1. AlMn₆CaGe₅ (space group No. 8): DFT-r2SCAN magnetic moment per formula unit 0.00 μB
2. Rb₃BP₂ (space group No. 136): r2SCAN+rVV10 net moment 0.00 μB per formula unit
3. VHfSSe3 (space group Pm): r2SCAN+rVV10 (remark: another spin order may be lower) net moment 1.13 μB per formula unit
4. Ni₄FePt₃ (space group No. 25): MGGAC (remark: another spin order may be lower) net magnetic moment per formula unit 7.45 μB
5. HgNa₂Ge (space group No. 63): r2SCAN+rVV10 total magnetic moment per formula unit 0.00 μB
6. ScCoSr₂PO₃ (space group No. 129): DFT-r2SCAN total magnetic moment 0.62 μB/formula unit
7. Mo3O8 (space group P21/m): r2SCAN+U net magnetic moment 0.00 μB per formula unit
8. NiCo₃Fe₂ (space group No. 8): DFT-PBE (remark: another spin order may be lower) magnetic moment 10.97 μB per formula unit
9. double perovskite OsCdBa₂O₆: DFT (LDA) (remark: another spin order may be lower) total magnetic moment per formula unit 1.82 μB
10. HfTeSe₄ (space group No. 10): vdW-DF-cx total spin moment 0.00 μB per formula unit
11. CaAl2Se4 (space group Imma): DFT-r2SCAN net moment 0.00 μB/formula unit
12. Ti₄N₅ (space group No. 63): DFT-r2SCAN net moment per formula unit 0.00 μB
13. CoPS (cobalt phosphosulphide) (space group No. 29): DFT-r2SCAN magnetic moment per formula unit 0.00 μB
14. PbGd2Se4 (space group Fd-3m): DFT-r2SCAN total spin moment 0.00 μB per formula unit
15. IrMg₂H₃ (space group No. 42): DFT-r2SCAN net magnetic moment per formula unit 0.00 μB
16. KTiC₂N₄ (space group No. 166): DFT-r2SCAN (remark: the magnetic order is undecided) net moment 1.00 μB/formula unit
17. Ni₅Sr (space group No. 191): DFT-PBE total magnetic moment per formula unit 2.10 μB
18. Zr₂ScN₃ (space group No. 164): DFT-PBEsol total spin moment 0.00 μB/formula unit
19. CoCs₃I₅ (space group No. 173): DFT-PBE magnetic moment 0.00 μB/formula unit
20. In₃CdSb₄ (space group No. 215): r2SCAN+rVV10 total spin moment 0.00 μB/formula unit
21. TaRuBa₂O₆ (space group No. 123): HSEsol (remark: another spin order may be lower) net magnetic moment 1.08 μB/formula unit
22. Ru₁₅BeC₆₄O₆₄ (space group No. 12): r2SCAN+rVV10 net moment 0.00 μB per formula unit
23. Sb₂ScFeO₆ (space group No. 160): WC (remark: not the ground state) net magnetic moment 5.0 μB/formula unit
24. Ir₄U₃Ge₄ (space group No. 71): DFT-PBEsol total spin moment 0.00 μB/formula unit